We ran r2SCAN+rVV10 on C₁₅H₁₈ClNO (No. 2) and found that its cell volume V is 635.8 Å³, its number of formula units Z is 2 and its volume per atom is 8.830 Å³.

We ran DFT (r2SCAN) on Cs₂CaV₂O₇ (No. 14) and found that its volume of the conventional unit cell is 885.1 Å³ and its number of formula units Z is 4.

We ran DFT (r2SCAN) on TlCdI3 (Cmcm) and found that its unit-cell volume is 749.8 Å³ and its number of formula units Z is 4.

We ran DFT (r2SCAN) on ZnCdSn2As2P2 (P1) and found that its cell volume V (8 atoms) is 202.8 Å³.

When BeHfSi (P63/mmc) is calculated with DFT-PBEsol, the conventional cell volume (Z = 2) is 82.92 Å³ and the volume per atom is 13.82 Å³.

When VMoNi8 (P4/m) is calculated with DFT-PBEsol, the unit cell volume (Z = 1) is 109.6 Å³.

We ran LAK on Mg2BN2Br (C2/c) and found that its cell volume V is 373.9 Å³ and its number of formula units Z is 4.

When Mn2Co3Ga (Cmmm) is calculated with DFT (r2SCAN), the volume of the unit cell (12 atoms) is 138.1 Å³.